Computed values

Calculations on Sc2(SeO3)3 (P63/m) with r²SCAN yield a K_0 of 20 GPa. Calculations on Cu3PTe4 (Pmn21) with r2SCAN+rVV10 yield a K_0 of 62 GPa. Calculations on Y2CuAl3 (P63/mmc) with r²SCAN yield a K_0 of 86 GPa. With r²SCAN, we obtain for CsTlO2 (R-3m) a K_0 of 80 GPa.